Simulation summary

| formula | space group | theory | remark | result |
|---|---|---|---|---|
| K2TlGdI6 | P21/c | r2SCAN meta-GGA | the magnetic order is undecided | total magnetic moment per formula unit 7.0 Bohr magnetons |
| K₃MnTi₇O₁₇ | Cm, monoclinic | r2SCAN meta-GGA | another spin order may be lower | total magnetic moment 4.00 μB/formula unit |
| Zn₂VO₄ | Fd3̄m, cubic | DFT (PBEsol) | another spin order may be lower | magnetic moment per formula unit 1.00 μB |
| CaAlC₂ | P1, triclinic | r2SCAN+rVV10 | - | magnetic moment 0.00 μB per formula unit |
| Tl4CuO2I2 | Fmmm | r2SCAN+rVV10 | - | total spin moment 0.00 μB/formula unit |
| Ni₅Cu | P6̄m2, hexagonal | BLYP | other calculations of this phase find no net moment | total magnetic moment per formula unit 2.90 Bohr magnetons |
| Co₄Pd₃Pt₂Ni₄ | Cm, monoclinic | DFT (PBEsol) | another spin order may be lower | total moment μ_tot 11.73 μB per formula unit |
| InSbSe | P3m1, trigonal | optB86b-vdW | - | total spin moment 0.00 μB/formula unit |
| Ca3Al2O6 | R3 | HSE06 hybrid DFT | - | total spin moment per formula unit 0.00 μB |
| Lu₂MgO₄ | Fd3̄m, cubic | r2SCAN meta-GGA | - | total spin moment 0.00 μB per formula unit |
| AlGeS | R-3m | r2SCAN meta-GGA | - | net magnetic moment 0.00 μB per formula unit |
| CrIr2Ni9 | P4/mmm | DFT-LDA | another spin order may be lower | magnetic moment 2.28 μB/formula unit |
| ZrVCl₆ | P3̄1m, trigonal | r2SCAN+D4 | - | total spin moment per formula unit 0.00 μB |
| cobalt monoaluminide | Cm, monoclinic | DFT (PBEsol) | - | magnetic moment 0.32 μB per formula unit |
| Mn₂CoNi₂ | I4mm, tetragonal | AM05 | doubtful; another spin order may be lower | net magnetic moment 1.98 μB per formula unit |
| ThScSn | P63/mmc | r2SCAN meta-GGA | - | magnetic moment 0.00 μB per formula unit |
| AcGe | Cmcm | r2SCAN meta-GGA | - | net moment per formula unit 0.00 μB |
| tetragonal germanium monoarsenide | - | r2SCAN+rVV10 | - | net moment 0.00 μB/formula unit |
| Ga8BiAs7 | F-43m | r2SCAN meta-GGA | - | total magnetic moment 0.00 μB per formula unit |
| Mn₃Ga₂Al₂ | C2/m, monoclinic | DFT (PBEsol) | other calculations of this phase find no net moment | total spin moment 6.74 μB per formula unit |
| Sr₂ZnF₆ | I4/mmm, tetragonal | r2SCAN meta-GGA | - | total moment μ_tot 0.00 μB per formula unit |
| MnNiP | P6̄2m, hexagonal | r2SCAN meta-GGA | other calculations of this phase find no net moment | magnetic moment 2.85 μB per formula unit |
| 1T-vanadium(IV) selenide | P3̄m1, trigonal | r2SCAN+D3 | - | magnetic moment 1.08 μB per formula unit |
| thallous arsenate | Imm2, orthorhombic | r2SCAN+rVV10 | - | net magnetic moment 0.00 μB/formula unit |